r2SCAN+rVV10 run on HfNbS₄ (hafnium niobium sulfide) (space group P2/m) finished: conventional cell volume (6 atoms) = 127.7 Å³
r2SCAN meta-GGA run on Sc₄PdZn₂Ga intermetallic (space group R3̄m) finished: conventional cell volume (hexagonal axes, Z = 3) = 439.9 Å³, volume per atom = 18.33 Å³
r2SCAN meta-GGA run on K3BaRhO5 (space group P1) finished: conventional cell volume (Z = 1) = 174.8 Å³
r2SCAN+rVV10 run on NaCdBr3 (space group R3c) finished: conventional cell volume (hexagonal axes) = 844.5 Å³, number of formula units Z = 6
r2SCAN meta-GGA run on YFe5 (space group I4mm) finished: conventional cell volume = 883.8 Å³, number of atoms in the cell = 60
SevenNet-0 (machine-learned potential) run on Ir₅Al₆ intermetallic (space group Immm) finished: conventional cell volume = 324.2 Å³, number of formula units Z = 2
HSE06+D3(BJ) run on Al₂Se₂S (space group Cm) finished: conventional cell volume (20 atoms) = 414.2 Å³
PET-OMat-S (machine-learned potential) run on CoRu intermetallic (space group Cmcm) finished: conventional cell volume (Z = 4) = 96.90 Å³
MACE-MPA-0 (machine-learned potential) run on Mg₄HfSiO₈ (space group C2/m) finished: conventional cell volume = 308.8 Å³, number of atoms in the cell = 28
r2SCAN+rVV10 run on C₁₂H₄N₂Se₂ (space group P1̄) finished: conventional cell volume (Z = 2) = 504.2 Å³
r2SCAN meta-GGA run on CoGa₇Al₂₄N₃₂ (cobalt gallium aluminum nitride) (space group Cm) finished: conventional cell volume = 1363 Å³, number of formula units Z = 2
r2SCAN meta-GGA run on Sr₁₀MnRu₄O₂₀ (strontium manganese ruthenium oxide) (space group I4/m) finished: conventional cell volume (70 atoms) = 960.4 Å³